Formula & Symmetry & Case & Method & Remark & Result \\
\hline
CuInSnSe4 & I-4 & (001) surface, ending in Sn over 2 Se and, on the other side, ending in 2 Se over CuIn & r2SCAN+rVV10 & - & mean surface energy 0.62 J/m²; mean tensile surface stress averaged over directions 1.1 N/m \\
monoclinic YTaP$_{2}$O$_{12}$S & No. 9 & - & DFT-r2SCAN & - & nearest neighbours (S–O) 1.44 Å; nearest neighbours (P–O) 1.49 Å; nearest neighbours (Ta–O) 1.90 Å; nearest neighbours (Y–O) 2.16 Å \\
tetragonal zinc indium tin antimonide (ZnIn$_{2}$SnSb$_{4}$) & No. 121 & - & DFT-r2SCAN & - & net magnetic moment 0.0 μB per atom \\
monoclinic BaO$_{4}$ & No. 5 & - & DFT-HSE06 & - & calculated least direct gap 2.36 eV \\
TaO(AsO4) & Cmc21 & - & r2SCAN, for one domain at 0 K & - & size of the longitudinal piezoelectric coefficient d along c 2.1 pC/N \\
CaPdGa3 & Cmcm & - & DFT-r2SCAN & - & quadrupole coupling size (Pd) 49.1 MHz; highest NQR line (Pd) 14.3 MHz \\
AlScO$_{3}$ perovskite & - & Al interstitial & r2SCAN with HSE06 band edges & further charges may be stable & zero phonon line (hole capture at charge +2) 4.72 eV; relaxation energy (hole capture at charge +2) 1.25 eV; mean phonon energy (hole capture at charge +2) 69 meV; lower bound on the Huang Rhys factor (hole capture at charge +2) 18.3; classical barrier to nonradiative capture (hole capture at charge +2) 2.39 eV; emission peak if radiative (hole capture at charge +2) 3.47 eV \\
rhombohedral Ba$_{2}$Sr$_{2}$Ca$_{15}$ intermetallic & No. 166 & - & DFT-r2SCAN & - & magnetisation 0.010 T; spin polarisation at Fermi level 1 % \\
RbGdP4O12 & P21/c & - & DFT-r2SCAN & - & electrons per atom (filled shells, P 3p) 1.1; band centre from the valence band top (filled shells, P 3p) -5.40 eV; electrons per atom (filled shells, O 2p) 5.0; band centre from the valence band top (filled shells, O 2p) -2.63 eV \\
monoclinic HfY$_{2}$GeTe$_{6}$ & No. 12 & - & DFT-r2SCAN & - & electronic permittivity 11.79 \\
beta-Si3N4 & P63/m & at 600 K & DFT-r2SCAN & - & frequency below which heat is carried (50%) 176 cm-1; frequency below which heat is carried (90%) 407 cm-1 \\
cubic La$_{3}$Ir$_{4}$Sn$_{4}$ intermetallic & No. 217 & - & DFT-r2SCAN & - & field gradient Vzz (La) -26.6 ×10²¹ V/m²; field gradient's asymmetry (La) 0.00; quadrupole coupling size (La) 133 MHz; highest NQR line (La) 28.4 MHz; field gradient Vzz (Sn) -24.0 ×10²¹ V/m²; field gradient's asymmetry (Sn) 0.00 \\
orthorhombic Ti$_{3}$Co$_{5}$Al$_{4}$ intermetallic & No. 25 & - & DFT-PBEsol & - & volume 13 Å³ per atom \\
ScPd$_{2}$Ga on an InP(001) substrate & - & - & DFT-r2SCAN & - & interface energy 0.26 J/m² \\
tetragonal HfSiS & No. 129 & - & DFT-r2SCAN & - & percent change of axes for 1 percent of volume (a) 0.30; percent change of axes for 1 percent of volume (c) 0.40 \\
TiGaRuIr & R-3m & 4 + 4 superlattice & DFT-HSE06 & - & calculated band gap 0.0 eV \\